compound  method  unit cell volume (16 atoms) [Å³]  volume per atom [Å³]
stannite-type Cu2MnSnS4  PBE  330.9  20.68